Ga5PSb4 (space group Imm2); PET-MAD-S 1.6 (machine-learned potential); conventional cell volume 539.2 Å³; number of formula units Z 2
AlB2N3 (space group P3m1); PBEsol; conventional cell volume (6 atoms) 44.24 Å³
Mg2Cd2HgTe5 (space group Imm2); PBEsol+D3; conventional cell volume 653.2 Å³; number of atoms in the cell 20; volume per atom 32.66 Å³
ScFeP (space group Pnma); r2SCAN; conventional cell volume 173.4 Å³; number of formula units Z 4